First-principles data

According to DFT-PBEsol, LiMgN (space group #216) has a lowest q = 0 optical phonon frequency ν_opt (minus sign if imaginary) of 445.6 cm-1, a directionally averaged linear coefficient of thermal expansion (CTE) at 300 K of 13.16 ppm/K, a mode-averaged Grüneisen parameter at T = 300 K of 1.396, an isobaric heat capacity at 300 K of 55.23 J/(mol K) and a S(298.15 K) of 41.28 J/(mol K).
According to DFT-PBEsol, L12 TiNi3 has a lowest q = 0 optical phonon frequency ν_opt (minus sign if imaginary) of 205.0 cm-1, a directionally averaged linear coefficient of thermal expansion (CTE) at 300 K of 9.708 ppm/K, a mode-averaged Grüneisen parameter at T = 300 K of 1.837, an isobaric heat capacity at 300 K of 93.32 J/(mol K) and a S(298.15 K) of 105.56 J/(mol K). As measured, TiNi3 (P63/mmc) has a heat capacity of 93.5 J/(mol K) (298 K) and a standard entropy of 104.6 J/(mol K) (298 K).
At the DFT-r2SCAN level, Ga2Al2N3Sb (space group Cmm2) shows a lowest q = 0 optical phonon frequency ν_opt (minus sign if imaginary) of 97.78 cm-1, a directionally averaged linear coefficient of thermal expansion (CTE) at 300 K of 7.872 ppm/K, a mode-averaged Grüneisen parameter at T = 300 K of 1.296, an isobaric heat capacity at 300 K of 164.16 J/(mol K) and a S(298.15 K) of 177.04 J/(mol K).
At the DFT-PBEsol level, Sn2PbSiO8 (space group #12) shows a lowest q = 0 optical phonon frequency ν_opt (minus sign if imaginary) of 87.85 cm-1, a directionally averaged linear coefficient of thermal expansion (CTE) at 300 K of 5.614 ppm/K, a mode-averaged Grüneisen parameter at T = 300 K of 1.115, an isobaric heat capacity at 300 K of 222.0 J/(mol K) and a S(298.15 K) of 212.9 J/(mol K).
At the DFT-r2SCAN level, MgGa2SiN4 (space group #121) shows a lowest q = 0 optical phonon frequency ν_opt (minus sign if imaginary) of 213.0 cm-1, a directionally averaged linear coefficient of thermal expansion (CTE) at 300 K of 3.408 ppm/K, a mode-averaged Grüneisen parameter at T = 300 K of 0.809, an isobaric heat capacity at 300 K of 130.40 J/(mol K) and a S(298.15 K) of 106.48 J/(mol K).
At the DFT-r2SCAN level, SiSe2 (space group #122) shows a lowest q = 0 optical phonon frequency ν_opt (minus sign if imaginary) of 71.55 cm-1, a directionally averaged linear coefficient of thermal expansion (CTE) at 300 K of 10.27 ppm/K, a mode-averaged Grüneisen parameter at T = 300 K of 0.521, an isobaric heat capacity at 300 K of 66.69 J/(mol K) and a S(298.15 K) of 96.18 J/(mol K). In the lab, SiSe2 (phase not stated) shows a standard entropy of 94.2 J/(mol K) (298 K).
According to PET-OMAD-S (machine-learned potential), Al3P2Sb (space group #44) has a lowest q = 0 optical phonon frequency ν_opt (minus sign if imaginary) of 85.70 cm-1, a directionally averaged linear coefficient of thermal expansion (CTE) at 300 K of 3.505 ppm/K, a mode-averaged Grüneisen parameter at T = 300 K of 0.473, an isobaric heat capacity at 300 K of 129.12 J/(mol K) and a S(298.15 K) of 153.18 J/(mol K).
At the DFT-PBEsol level, Sc2RuNi (space group #123) shows a lowest q = 0 optical phonon frequency ν_opt (minus sign if imaginary) of 142.8 cm-1, a directionally averaged linear coefficient of thermal expansion (CTE) at 300 K of 9.404 ppm/K, a CTE perpendicular to c at 300 K of 8.427 ppm/K, a linear expansion coefficient α_∥c at 300 K of 11.36 ppm/K, a mode-averaged Grüneisen parameter at T = 300 K of 1.548 and an isobaric heat capacity at 300 K of 95.36 J/(mol K).
At the DFT-r2SCAN level, Nb3Ru (space group #225) shows a lowest q = 0 optical phonon frequency ν_opt (minus sign if imaginary) of 196.0 cm-1, a directionally averaged linear coefficient of thermal expansion (CTE) at 300 K of 6.241 ppm/K, a mode-averaged Grüneisen parameter at T = 300 K of 1.717, an isobaric heat capacity at 300 K of 95.80 J/(mol K) and a S(298.15 K) of 120.32 J/(mol K).
At the DFT-PBEsol level, PtCu3 (space group #221) shows a lowest q = 0 optical phonon frequency ν_opt (minus sign if imaginary) of 143.8 cm-1, a directionally averaged linear coefficient of thermal expansion (CTE) at 300 K of 11.30 ppm/K, a mode-averaged Grüneisen parameter at T = 300 K of 2.095, an isobaric heat capacity at 300 K of 97.60 J/(mol K) and a S(298.15 K) of 134.96 J/(mol K).
At the DFT-r2SCAN level, AlPO4 (space group #63) shows a lowest q = 0 optical phonon frequency ν_opt (minus sign if imaginary) of 232.9 cm-1, a directionally averaged linear coefficient of thermal expansion (CTE) at 300 K of 7.481 ppm/K, a mode-averaged Grüneisen parameter at T = 300 K of 1.125, an isobaric heat capacity at 300 K of 89.76 J/(mol K) and a S(298.15 K) of 65.58 J/(mol K). Experiment gives AlPO4 (berlinite, P3121) a standard entropy of 90.8 J/(mol K) (298.15 K). Experiment gives AlPO4 (high-cristobalite, F-43m) a linear thermal expansion coefficient of 1.93 10⁻⁶/K (powder, above the low-high cristobalite transition, high-temperature XRD). Experiment gives AlPO4 (phase not stated) a heat capacity of 22.27 cal/(mol K) (298 K). Experiment gives AlPO4 (α-quartz type, P3121) a Grüneisen parameter of 0.608 (298 K, ultrasonic pulse).
At the DFT-PBEsol level, Mg2Cd2SeTe3 (space group #42) shows a lowest q = 0 optical phonon frequency ν_opt (minus sign if imaginary) of 41.57 cm-1, a one-third of the trace of the high-frequency dielectric tensor of 6.799, a directionally averaged linear coefficient of thermal expansion (CTE) at 300 K of 4.007 ppm/K, a mode-averaged Grüneisen parameter at T = 300 K of 0.401, an isobaric heat capacity at 300 K of 190.88 J/(mol K) and a S(298.15 K) of 336.64 J/(mol K).
According to DFT-r2SCAN, Sc2O2Te (space group #164) has a lowest q = 0 optical phonon frequency ν_opt (minus sign if imaginary) of 120.3 cm-1, a directionally averaged linear coefficient of thermal expansion (CTE) at 300 K of 10.73 ppm/K, a CTE perpendicular to c at 300 K of 11.22 ppm/K, a linear expansion coefficient α_∥c at 300 K of 9.764 ppm/K, a mode-averaged Grüneisen parameter at T = 300 K of 1.731 and an isobaric heat capacity at 300 K of 107.50 J/(mol K).
At the DFT-r2SCAN level, GaAl5P3As3 (space group #25) shows a lowest q = 0 optical phonon frequency ν_opt (minus sign if imaginary) of 79.96 cm-1, a directionally averaged linear coefficient of thermal expansion (CTE) at 300 K of 3.895 ppm/K, a mode-averaged Grüneisen parameter at T = 300 K of 0.590, an isobaric heat capacity at 300 K of 257.5 J/(mol K) and a S(298.15 K) of 294.6 J/(mol K).
According to DFT-PBEsol, InB3N4 (space group #215) has a lowest q = 0 optical phonon frequency ν_opt (minus sign if imaginary) of 271.3 cm-1, a one-third of the trace of the high-frequency dielectric tensor of 5.662, a directionally averaged linear coefficient of thermal expansion (CTE) at 300 K of 4.719 ppm/K, a mode-averaged Grüneisen parameter at T = 300 K of 1.376, an isobaric heat capacity at 300 K of 110.64 J/(mol K) and a S(298.15 K) of 76.864 J/(mol K).
At the DFT-PBEsol level, Sc2BiSbO8 (space group Cmmm) shows a lowest q = 0 optical phonon frequency ν_opt (minus sign if imaginary) of 103.4 cm-1, a directionally averaged linear coefficient of thermal expansion (CTE) at 300 K of 4.193 ppm/K, a mode-averaged Grüneisen parameter at T = 300 K of 0.825, an isobaric heat capacity at 300 K of 230.2 J/(mol K) and a S(298.15 K) of 220.0 J/(mol K).